Formula	Symmetry	Method	ΔE$_{f}$ [eV/atom]
CrMn$_{2}$Rh$_{12}$Ti	I4/mmm	r²SCAN	-0.3
Cl$_{6}$Hg$_{2}$Tl$_{2}$Zr	C2/m	r2SCAN+rVV10	-1.4
CaSb$_{2}$Sc	R$\bar{3}$m	r2SCAN+rVV10	-1.0
AlIrMn$_{2}$	F$\bar{4}$3m	r²SCAN	-0.5
Hf2ZrN	Immm	SevenNet-l3i5 (machine-learned potential)	-1.0
Cd5SSeTe3	R3m, #160	rev-vdW-DF2	-0.5
Zr3HfCN3	P4/mmm	GGA-PBEsol	-1.7
AgCu$_{2}$O$_{4}$	I4$_{1}$/a	r²SCAN	-0.5
BeIn$_{2}$N$_{4}$Si	I$\bar{4}$2m	GGA-PBEsol	-0.5
CuTa$_{2}$	I4/mcm	r²SCAN	0.0
CdHgS$_{4}$Zn$_{2}$	I$\bar{4}$2m	PET-OMat-S (machine-learned potential)	-0.6
CuKNa$_{2}$O$_{2}$	I4mm	GGA-PBEsol	-1.1
Si$_{5}$Sn$_{7}$	Pm	MS-PBEl	0.2
BiCsSr	P4/nmm	HSE	-0.8
K3Tb(PO4)2	P21/m	r²SCAN	-2.8
AgS$_{6}$Sb$_{2}$Ta	Pbcn	r2SCAN+rVV10	-0.6